Simulation summary

DFT (PBEsol) predicts that HfY<sub>5</sub>Zn<sub>6</sub> in Immm, orthorhombic has a unit-cell volume of 501.7 Å³, a number of atoms in the cell of 24 and a volume per atom of 20.90 Å³.

r2SCAN meta-GGA predicts that Cs4Bi2AsCl3 in Cm has a unit cell volume (20 atoms) of 979.5 Å³ and a volume per atom of 48.98 Å³.

r2SCAN meta-GGA predicts that Co<sub>2</sub>NbSb in Fm-3m, cubic has a volume of the unit cell (Z = 4) of 231.7 Å³.

r2SCAN meta-GGA gives InMg<sub>3</sub>Ni in C2/m, monoclinic a cell volume (Z = 4) of 422.8 Å³.

DFT (PBEsol) predicts that γ-Cu3Sn in Fm-3m has a cell volume V of 222.5 Å³ and a number of atoms in the cell of 16.

PET-OMat-S (machine-learned potential) predicts that TiW2NbO8 in Cmm2 (remark: doubtful: it relaxed to a cell whose proportions differ from the given one's by over 8%) has a cell volume (24 atoms) of 287.6 Å³.

DFT (PBE) predicts that BaCoF<sub>4</sub> in Cmc2<sub>1</sub>, orthorhombic has a volume of the unit cell of 372.7 Å³ and a number of atoms in the cell of 24.

PET-OMAD-S (machine-learned potential) gives ordered Ta<sub>0.375</sub>Nb<sub>0.625</sub>N in P3m1, trigonal a volume of the conventional unit cell of 170.5 Å³, a number of atoms in the cell of 16 and a volume per atom of 10.66 Å³.

DFT (PBEsol) gives Sc2CuAgO4 in C2/m a unit-cell volume of 418.4 Å³ and a number of formula units Z of 4.

r2SCAN+rVV10 gives Br<sub>6</sub>InPbSb in P-31c, trigonal a conventional cell volume (Z = 2) of 658.4 Å³.

r2SCAN meta-GGA predicts that CdSnTe<sub>4</sub>Zn<sub>2</sub> in I-4, tetragonal has a unit cell volume (16 atoms) of 544.8 Å³.

HISS+SOC predicts that BSiTa<sub>2</sub> in P6<sub>3</sub>/mmc, hexagonal has a cell volume of 112.2 Å³, a number of atoms in the cell of 8 and a volume per atom of 14.03 Å³.